Calculated properties

- Fe2NiV [#123]: r2SCAN formation energy -0.10 eV per atom
- AgBi4F13 [#82]: r2SCAN formation energy -2.46 eV per atom
- Fe3Au5 [P2/m]: r2SCAN (remark: not the ground state) formation energy 0.16 eV per atom
- CLaSi2Ta2 [#123]: r²SCAN+rVV10 (remark: doubtful: it includes the strain energy of another functional's geometry) formation energy -0.69 eV per atom
- MoSnTi2 [#123]: r2SCAN formation energy -0.31 eV per atom
- BaLi2PSb [#107]: r2SCAN formation energy -0.94 eV per atom
- Ba2In5Ge3 [P-4m2]: r2SCAN formation energy -0.40 eV per atom
- Cu2P4Sr3 [#12]: r2SCAN formation energy -0.91 eV per atom